{"compound": "cubic promethium sulfide (Pm3S4)", "space_group": "I-43d", "method": "r²SCAN+rVV10", "remark": "4f moments left out", "magnetic moment per atom [μB/atom]": 0.0}
{"compound": "tetragonal V-Fe-Pt compound V3FePt12", "space_group": "P4/mmm", "method": "r2SCAN", "Drude plasma energy ħΩ_p [eV]": 3.35, "r.m.s. Fermi speed [×10⁵ m/s]": 2.58, "product of resistivity and mean free path [×10⁻¹⁶ Ω m²]": 13.2, "lowest plasma frequency ω_p [eV]": 2.43, "plasma frequency along the direction where it is highest [eV]": 3.73, "resistivity scaling figure of merit ρλ for the best axis [×10⁻¹⁶ Ω m²]": 10.8}
{"compound": "magnesium metasilicate ilmenite", "method": "r2SCAN", "ρ [g/cm3]": 3.80, "E_compound − E_competing phases [meV atom⁻¹]": 109, "atomization energy per atom [eV per atom]": 5.94, "measured": "density = 3.8 g/cm³ (ilmenite, 298 K)"}
{"compound": "rhombohedral Zr-Fe-In compound Zr3Fe8In", "space_group": "R3m", "method": "r2SCAN", "volume scaling exponent of the magnetic moment": 1.06, "bulk modulus [GPa]": 134}
{"compound": "tetragonal Nd2Fe2O3Se2", "space_group": "I4/mmm", "system": "calculated at 600 K", "method": "r2SCAN", "lattice contribution to the thermal conductivity [W/mK]": 2.0, "phonon thermal conductivity of the isotopically pure crystal [W/mK]": 2.0, "lattice thermal conductivity including grain-boundary scattering (100 nm grains) [W/mK]": 1.8, "phonon thermal diffusivity [mm²/s]": 0.83, "constant-volume heat capacity [MJ/(m³ K)]": 2.38, "heat-capacity-weighted relative anharmonic linewidth (% of phonon frequency)": 6.6}
{"compound": "trigonal platinum tin tantalum sulfide (PtSn2Ta2S10)", "space_group": "P-3m1", "method": "PBEsol", "average DOS within approximately ±0.4 eV of the Fermi level [states/eV per atom]": 0.246}
{"compound": "monoclinic La-Pt-Sn compound LaPtSn2", "space_group": "P21/m", "system": "Bi_Sn (site 1 of 3), substitution level 1/16", "method": "r²SCAN+SOC", "average DOS within approximately ±0.4 eV of the Fermi level [states/eV per atom]": 0.338}
{"compound": "NaReO4", "space_group": "I41/a", "method": "r2SCAN", "elastic stiffness C11 [GPa]": 56.7, "elastic stiffness C12 [GPa]": 13.5, "elastic stiffness C13 [GPa]": 24.0, "elastic stiffness C33 [GPa]": 56.6, "elastic stiffness C44 [GPa]": 15.7, "elastic stiffness C66 [GPa]": 13.9}
{"compound": "orthorhombic Fe32AsSe8S23", "space_group": "Cmm2", "system": "(001) facet", "method": "r2SCAN", "surface energy [J/m²]": 0.0}
{"compound": "orthorhombic hafnium iron arsenide (HfFeAs)", "space_group": "Pnma", "method": "r²SCAN + spin-orbit coupling", "MAE density [MJ/m³]": 2.47, "anisotropy energy E_ani [meV per magnetic atom]": 0.72}
{"compound": "hexagonal magnesium platinum copper germanide (Mg4PtCuGe2)", "space_group": "P-6m2", "method": "PBEsol", "minimum optical phonon frequency ω_min at the Γ point (imaginary modes negative) [cm-1]": 54.27}
{"compound": "AuSn (10-11)/NaI (100)", "method": "r²SCAN+rVV10", "remark": "this method failed a lab check: work of separation", "interface separation energy [J/m²]": 0.365}